compound & symmetry & case & theory & remark & result \\
\hline
Ga2Si2P3Br3 & - & freestanding sheet & DFT (r2SCAN) & doubtful & electron affinity 3.79 eV \\
HfS3 & P2_1/m & (0 0 1) slab, top layer 2 S, then Hf, from the bulk band edges & r2SCAN+rVV10 & - & surface electron affinity 4.80 eV \\